Task: estimate the r2SCAN result for Hf2MoNi (P4/mmm).
Answer: ωp 4.87 eV, Fermi-surface rms average of vF 4.48 ×10⁵ m/s, ρλ 9.96 ×10⁻¹⁶ Ω m², smallest principal plasma frequency 4.29 eV, largest principal plasma frequency 5.14 eV and ρλ product along the best axis 8.48 ×10⁻¹⁶ Ω m²

Q: What does r2SCAN+rVV10 give for La5Te5S2 (C2/m)?
A: The ωp is 1.64 eV, the Fermi-surface rms average of vF is 4.37 ×10⁵ m/s, the ρλ is 81.6 ×10⁻¹⁶ Ω m², the smallest principal plasma frequency is 0.94 eV, the largest principal plasma frequency is 2.32 eV and the ρλ product along the best axis is 41.8 ×10⁻¹⁶ Ω m².

Q: What does r2SCAN give for TaCo2B2 (Cmc21)?
A: The ωp is 2.61 eV, the Fermi-surface rms average of vF is 1.90 ×10⁵ m/s, the ρλ is 14.8 ×10⁻¹⁶ Ω m², the smallest principal plasma frequency is 2.42 eV, the largest principal plasma frequency is 2.71 eV and the ρλ product along the best axis is 13.8 ×10⁻¹⁶ Ω m².

Task: estimate the r2SCAN result for Sr2Ni2Rh (Immm).
Answer: ωp 3.27 eV, Fermi-surface rms average of vF 4.24 ×10⁵ m/s, ρλ 21.5 ×10⁻¹⁶ Ω m², smallest principal plasma frequency 1.39 eV, largest principal plasma frequency 4.47 eV and ρλ product along the best axis 12.4 ×10⁻¹⁶ Ω m²

Task: estimate the r2SCAN result for Y2Mg3Au4 (P-3m1).
Answer: ωp 4.69 eV, Fermi-surface rms average of vF 5.69 ×10⁵ m/s, ρλ 14.0 ×10⁻¹⁶ Ω m², smallest principal plasma frequency 3.91 eV, largest principal plasma frequency 5.03 eV and ρλ product along the best axis 12.3 ×10⁻¹⁶ Ω m²

Task: estimate the r2SCAN+U result for BiMnCr2O8 (Cmmm).
Answer: ωp 1.00 eV, Fermi-surface rms average of vF 1.62 ×10⁵ m/s, ρλ 86.3 ×10⁻¹⁶ Ω m², smallest principal plasma frequency 0.49 eV, largest principal plasma frequency 1.39 eV and ρλ product along the best axis 46.6 ×10⁻¹⁶ Ω m²

Q: What does r2SCAN give for Ca2Ni3PtGe4 (P-4m2)?
A: The ωp is 4.50 eV, the Fermi-surface rms average of vF is 5.57 ×10⁵ m/s, the ρλ is 14.2 ×10⁻¹⁶ Ω m², the smallest principal plasma frequency is 2.58 eV, the largest principal plasma frequency is 5.20 eV and the ρλ product along the best axis is 10.5 ×10⁻¹⁶ Ω m².

Q: What does r2SCAN give for TiNiPdZn (I-4m2)?
A: The ωp is 1.91 eV, the Fermi-surface rms average of vF is 2.83 ×10⁵ m/s, the ρλ is 46.5 ×10⁻¹⁶ Ω m², the smallest principal plasma frequency is 1.85 eV, the largest principal plasma frequency is 1.94 eV and the ρλ product along the best axis is 38.8 ×10⁻¹⁶ Ω m².

Task: estimate the r2SCAN result for Ca2NiIn3 (Pmm2).
Answer: ωp 4.73 eV, Fermi-surface rms average of vF 6.44 ×10⁵ m/s, ρλ 15.3 ×10⁻¹⁶ Ω m², smallest principal plasma frequency 3.86 eV, largest principal plasma frequency 5.94 eV and ρλ product along the best axis 10.7 ×10⁻¹⁶ Ω m²

Task: estimate the r2SCAN result for La3IrGa3Sn2 (P-62m).
Answer: ωp 2.76 eV, Fermi-surface rms average of vF 4.24 ×10⁵ m/s, ρλ 30.0 ×10⁻¹⁶ Ω m², smallest principal plasma frequency 2.50 eV, largest principal plasma frequency 3.22 eV and ρλ product along the best axis 19.8 ×10⁻¹⁶ Ω m²

Q: What does r2SCAN give for Rh2Pt8Sb (C2/m)?
A: The ωp is 3.50 eV, the Fermi-surface rms average of vF is 2.61 ×10⁵ m/s, the ρλ is 12.1 ×10⁻¹⁶ Ω m², the smallest principal plasma frequency is 3.21 eV, the largest principal plasma frequency is 3.87 eV and the ρλ product along the best axis is 9.58 ×10⁻¹⁶ Ω m².

Q: What does r2SCAN give for Pd2RhSi (Fmmm)?
A: The ωp is 3.72 eV, the Fermi-surface rms average of vF is 3.59 ×10⁵ m/s, the ρλ is 13.8 ×10⁻¹⁶ Ω m², the smallest principal plasma frequency is 3.55 eV, the largest principal plasma frequency is 3.84 eV and the ρλ product along the best axis is 12.3 ×10⁻¹⁶ Ω m².